Computed values

Formula	Symmetry	Case	Theory	Remark	Result
HgCd₂Se₃	Cc	electron transport	HSE06+SOC	-	Seebeck coefficient at 600 K and a carrier concentration of 1e+18 cm⁻³ -265 uV/K; Seebeck coefficient at 600 K and a carrier concentration of 1e+19 cm⁻³ -107 uV/K
WMoS₄	P3̄m1	electron transport	HSE06+SOC	-	Seebeck coefficient at 600 K and a carrier concentration of 1e+18 cm⁻³ -646 uV/K; Seebeck coefficient at 600 K and a carrier concentration of 1e+19 cm⁻³ -449 uV/K; Seebeck coefficient at 600 K and a carrier concentration of 1e+20 cm⁻³ -258 uV/K; Seebeck coefficient at 600 K and a carrier concentration of 1e+21 cm⁻³ -104 uV/K
K₂MoO₄	C2/m	electron transport	HSE06+SOC	-	Seebeck coefficient at 600 K and a carrier concentration of 1e+18 cm⁻³ -729 uV/K; Seebeck coefficient at 600 K and a carrier concentration of 1e+19 cm⁻³ -531 uV/K; Seebeck coefficient at 600 K and a carrier concentration of 1e+20 cm⁻³ -333 uV/K; Seebeck coefficient at 600 K and a carrier concentration of 1e+21 cm⁻³ -145 uV/K
Sm2(CN2)3	C2/m	electrons	DFT-HSE06	-	Seebeck coefficient at 600 K and a carrier concentration of 1e+18 cm⁻³ -657 uV/K; Seebeck coefficient at 600 K and a carrier concentration of 1e+19 cm⁻³ -459 uV/K; Seebeck coefficient at 600 K and a carrier concentration of 1e+20 cm⁻³ -261 uV/K; Seebeck coefficient at 600 K and a carrier concentration of 1e+21 cm⁻³ -73 uV/K
BaAg2SnSe4	I222	electrons	r²SCAN+SOC	The undoped crystal's own electrons and holes change the coefficient by 10 μV/K or more up to 10¹⁸ per cm³ at 600 K and up to 10¹⁹ at 900 K, and the second set's often at heavier doping and lower temperature too. Those values hang on the gap, and on giving electrons and holes the same relaxation time. r2SCAN usually makes a gap too narrow. HSE06 gives these bands a gap of 0.88 eV	Seebeck coefficient at 600 K and a carrier concentration of 1e+18 cm⁻³ -386 uV/K; Seebeck coefficient at 600 K and a carrier concentration of 1e+19 cm⁻³ -253 uV/K; Seebeck coefficient at 600 K and a carrier concentration of 1e+20 cm⁻³ -121 uV/K; Seebeck coefficient at 600 K and a carrier concentration of 1e+21 cm⁻³ -72 uV/K
La6Al2GeS14	P3	electrons	r²SCAN+SOC	-	Seebeck coefficient at 600 K and a carrier concentration of 1e+18 cm⁻³ -717 uV/K; Seebeck coefficient at 600 K and a carrier concentration of 1e+19 cm⁻³ -519 uV/K; Seebeck coefficient at 600 K and a carrier concentration of 1e+20 cm⁻³ -319 uV/K; Seebeck coefficient at 600 K and a carrier concentration of 1e+21 cm⁻³ -112 uV/K
Ga₄GeSb₂Te	I4̄2m	electron transport	HSE06+SOC	-	Seebeck coefficient at 600 K and a carrier concentration of 1e+18 cm⁻³ -437 uV/K; Seebeck coefficient at 600 K and a carrier concentration of 1e+19 cm⁻³ -248 uV/K; Seebeck coefficient at 600 K and a carrier concentration of 1e+20 cm⁻³ -110 uV/K
SiO₂	P2₁/c	valence-band holes	r²SCAN+SOC	-	Seebeck coefficient at 600 K and a carrier concentration of 1e+18 cm⁻³ 766 uV/K; Seebeck coefficient at 600 K and a carrier concentration of 1e+19 cm⁻³ 568 uV/K; Seebeck coefficient at 600 K and a carrier concentration of 1e+20 cm⁻³ 371 uV/K; Seebeck coefficient at 600 K and a carrier concentration of 1e+21 cm⁻³ 189 uV/K
CuGaSeS	Cc	holes	r²SCAN+SOC	The undoped crystal's own electrons and holes change the coefficient by 10 μV/K or more up to 10¹⁸ per cm³ at 900 K, and the second set's often at heavier doping and lower temperature too. Those values hang on the gap, and on giving electrons and holes the same relaxation time. r2SCAN usually makes a gap too narrow. HSE06 gives these bands a gap of 1.72 eV	Seebeck coefficient at 600 K and a carrier concentration of 1e+18 cm⁻³ 629 uV/K; Seebeck coefficient at 600 K and a carrier concentration of 1e+19 cm⁻³ 433 uV/K; Seebeck coefficient at 600 K and a carrier concentration of 1e+20 cm⁻³ 254 uV/K; Seebeck coefficient at 600 K and a carrier concentration of 1e+21 cm⁻³ 127 uV/K
Tl₃AsO₄	P6₃	valence-band holes	HSE06+SOC	-	Seebeck coefficient at 600 K and a carrier concentration of 1e+18 cm⁻³ 709 uV/K; Seebeck coefficient at 600 K and a carrier concentration of 1e+19 cm⁻³ 511 uV/K; Seebeck coefficient at 600 K and a carrier concentration of 1e+20 cm⁻³ 313 uV/K; Seebeck coefficient at 600 K and a carrier concentration of 1e+21 cm⁻³ 119 uV/K
Cu2ZnSiS4	Pmn21	holes	HSE06+SOC	-	Seebeck coefficient at 600 K and a carrier concentration of 1e+18 cm⁻³ 625 uV/K; Seebeck coefficient at 600 K and a carrier concentration of 1e+19 cm⁻³ 428 uV/K; Seebeck coefficient at 600 K and a carrier concentration of 1e+20 cm⁻³ 242 uV/K; Seebeck coefficient at 600 K and a carrier concentration of 1e+21 cm⁻³ 114 uV/K
Ba₃Si₂P₄	C2/c	electron transport	HSE06+SOC	-	Seebeck coefficient at 600 K and a carrier concentration of 1e+18 cm⁻³ -532 uV/K; Seebeck coefficient at 600 K and a carrier concentration of 1e+19 cm⁻³ -337 uV/K; Seebeck coefficient at 600 K and a carrier concentration of 1e+20 cm⁻³ -168 uV/K; Seebeck coefficient at 600 K and a carrier concentration of 1e+21 cm⁻³ -63 uV/K
Ba₂SiS₄	Pnma	valence-band holes	r²SCAN+SOC	-	Seebeck coefficient at 600 K and a carrier concentration of 1e+18 cm⁻³ 743 uV/K; Seebeck coefficient at 600 K and a carrier concentration of 1e+19 cm⁻³ 545 uV/K; Seebeck coefficient at 600 K and a carrier concentration of 1e+20 cm⁻³ 347 uV/K; Seebeck coefficient at 600 K and a carrier concentration of 1e+21 cm⁻³ 151 uV/K
Sc₂Se₃	Fddd	valence-band holes	HSE06+SOC	-	Seebeck coefficient at 600 K and a carrier concentration of 1e+18 cm⁻³ 535 uV/K; Seebeck coefficient at 600 K and a carrier concentration of 1e+19 cm⁻³ 339 uV/K; Seebeck coefficient at 600 K and a carrier concentration of 1e+20 cm⁻³ 157 uV/K; Seebeck coefficient at 600 K and a carrier concentration of 1e+21 cm⁻³ 42 uV/K
Sr2CaS3	P-3m1	holes	r²SCAN+SOC	-	Seebeck coefficient at 600 K and a carrier concentration of 1e+18 cm⁻³ 651 uV/K; Seebeck coefficient at 600 K and a carrier concentration of 1e+19 cm⁻³ 453 uV/K; Seebeck coefficient at 600 K and a carrier concentration of 1e+20 cm⁻³ 263 uV/K; Seebeck coefficient at 600 K and a carrier concentration of 1e+21 cm⁻³ 107 uV/K
BaCaSiS₄	P2₁/m	electron transport	r²SCAN+SOC	-	Seebeck coefficient at 600 K and a carrier concentration of 1e+18 cm⁻³ -564 uV/K; Seebeck coefficient at 600 K and a carrier concentration of 1e+19 cm⁻³ -367 uV/K; Seebeck coefficient at 600 K and a carrier concentration of 1e+20 cm⁻³ -181 uV/K; Seebeck coefficient at 600 K and a carrier concentration of 1e+21 cm⁻³ -56 uV/K
Na₂S₂O₇	P1̄	electron transport	HSE06+SOC	-	Seebeck coefficient at 600 K and a carrier concentration of 1e+18 cm⁻³ -507 uV/K; Seebeck coefficient at 600 K and a carrier concentration of 1e+19 cm⁻³ -311 uV/K; Seebeck coefficient at 600 K and a carrier concentration of 1e+20 cm⁻³ -134 uV/K
BaSr(CO₃)₂	C2/c	valence-band holes	r²SCAN+SOC	-	Seebeck coefficient at 600 K and a carrier concentration of 1e+18 cm⁻³ 742 uV/K; Seebeck coefficient at 600 K and a carrier concentration of 1e+19 cm⁻³ 544 uV/K; Seebeck coefficient at 600 K and a carrier concentration of 1e+20 cm⁻³ 346 uV/K; Seebeck coefficient at 600 K and a carrier concentration of 1e+21 cm⁻³ 149 uV/K
Sr2CuGaO3S	P4/nmm	electrons	HSE06+SOC	-	Seebeck coefficient at 600 K and a carrier concentration of 1e+18 cm⁻³ -437 uV/K; Seebeck coefficient at 600 K and a carrier concentration of 1e+19 cm⁻³ -244 uV/K; Seebeck coefficient at 600 K and a carrier concentration of 1e+20 cm⁻³ -85 uV/K
BaCa₂As₂	P3̄m1	valence-band holes	HSE06+SOC	-	Seebeck coefficient at 600 K and a carrier concentration of 1e+18 cm⁻³ 732 uV/K; Seebeck coefficient at 600 K and a carrier concentration of 1e+19 cm⁻³ 535 uV/K; Seebeck coefficient at 600 K and a carrier concentration of 1e+20 cm⁻³ 343 uV/K; Seebeck coefficient at 600 K and a carrier concentration of 1e+21 cm⁻³ 179 uV/K
B3 BeSe	-	valence-band holes	r²SCAN+SOC	-	Seebeck coefficient at 600 K and a carrier concentration of 1e+18 cm⁻³ 594 uV/K; Seebeck coefficient at 600 K and a carrier concentration of 1e+19 cm⁻³ 397 uV/K; Seebeck coefficient at 600 K and a carrier concentration of 1e+20 cm⁻³ 212 uV/K; Seebeck coefficient at 600 K and a carrier concentration of 1e+21 cm⁻³ 84 uV/K
Yb₄As₂O	I4/mmm	electron transport	r²SCAN+SOC	The undoped crystal's own electrons and holes change the coefficient by 10 μV/K or more up to 10²⁰ per cm³ at 300 K, up to 10²¹ at 600 K and up to 10²¹ at 900 K, and the second set's often at heavier doping and lower temperature too. Those values hang on the overlap, and on giving electrons and holes the same relaxation time. r2SCAN can close a real gap	Seebeck coefficient at 600 K and a carrier concentration of 1e+18 cm⁻³ -114 uV/K; Seebeck coefficient at 600 K and a carrier concentration of 1e+19 cm⁻³ -114 uV/K; Seebeck coefficient at 600 K and a carrier concentration of 1e+20 cm⁻³ -113 uV/K; Seebeck coefficient at 600 K and a carrier concentration of 1e+21 cm⁻³ -96 uV/K
Na2Mg(SeO4)2·2H2O	P-1	electrons	HSE06+SOC	-	Seebeck coefficient at 600 K and a carrier concentration of 1e+18 cm⁻³ -501 uV/K; Seebeck coefficient at 600 K and a carrier concentration of 1e+19 cm⁻³ -305 uV/K; Seebeck coefficient at 600 K and a carrier concentration of 1e+20 cm⁻³ -129 uV/K
cubic CdO2	Pa-3	holes	HSE06+SOC	-	Seebeck coefficient at 600 K and a carrier concentration of 1e+18 cm⁻³ 729 uV/K; Seebeck coefficient at 600 K and a carrier concentration of 1e+19 cm⁻³ 531 uV/K; Seebeck coefficient at 600 K and a carrier concentration of 1e+20 cm⁻³ 336 uV/K; Seebeck coefficient at 600 K and a carrier concentration of 1e+21 cm⁻³ 168 uV/K